DFT results

PBE0 predicts that the sulfur–fluorine complex (S_O–F_i) in m-hafnium(IV) oxide (remark: S_O–F_i(+5) can rearrange into a lower defect; the host may rearrange around S_O–F_i(+5); S_O–F_i(+5) may not be converged; S_O–F_i can rearrange into a lower defect; the host may rearrange around S_O(+6); S_O(+6) may not be converged; F_i can rearrange into a lower defect) has a binding energy (positive if bound) for S_O[+6] + F_i[-1] -> (S_O–F_i)[+5] of 2.90 eV. PBE0 predicts that Mg on Si's site next to interstitial Cu in alpha-quartz SiO2 (P3221) (remark: Mg_Si–Cu_i(0) can rearrange into a lower defect; Mg_Si–Cu_i can rearrange into a lower defect) has a binding energy (positive if bound) for Mg_Si[-1] + Cu_i[+1] -> (Mg_Si–Cu_i)[0] of 3.91 eV. PBE0 gives the fluorine–magnesium complex (F_O–Mg_Zr) in monoclinic zirconium(IV) oxide (P2_1/c) (remark: the host may rearrange around F_O–Mg_Zr(+1)) a binding energy (positive if bound) for F_O[+1] + Mg_Zr[0] -> (F_O–Mg_Zr)[+1] of 0.47 eV. HSE06 gives F on O's site next to a vacancy of O in α-Al2O3 (R-3c) a binding energy (positive if bound) for F_O[+1] + V_O[+2] -> (F_O–V_O)[+3] of -0.62 eV, a binding energy (positive if bound) for F_O[+1] + V_O[+1] -> (F_O–V_O)[+2] of -0.39 eV, a binding energy (positive if bound) for F_O[+1] + V_O[0] -> (F_O–V_O)[+1] of 0.05 eV, a binding energy (positive if bound) for F_O[+1] + V_O[-1] -> (F_O–V_O)[0] of 1.27 eV and a binding energy (positive if bound) for F_O[-1] + V_O[0] -> (F_O–V_O)[-1] of 1.33 eV. r2SCAN predicts that the lanthanum–scandium complex (La_Hf–Sc_Hf) in ordered Hf0.5Zr0.5O2 (Pc) (an ordered alloy) (remark: the host may rearrange around La_Hf–Sc_Hf(+1); the host may rearrange around La_Hf(+1)) has a binding energy (positive if bound) for La_Hf[+1] + Sc_Hf[0] -> (La_Hf–Sc_Hf)[+1] of 0.62 eV. HSE06 predicts that the carbon–calcium complex (C_O–Ca_Ga) in beta-gallium sesquioxide (remark: the host may rearrange around C_O–Ca_Ga(+3); C_O–Ca_Ga(+3) may not be converged) has a binding energy (positive if bound) for EF at midgap of 1.39 eV. r2SCAN gives the bismuth–zinc complex (Bi_Si–Zn_Si) in diamond cubic elemental silicon a binding energy (positive if bound) for Bi_Si[+1] + Zn_Si[-1] -> (Bi_Si–Zn_Si)[0] of 0.99 eV and a binding energy (positive if bound) for Bi_Si[+1] + Zn_Si[-2] -> (Bi_Si–Zn_Si)[-1] of 1.28 eV.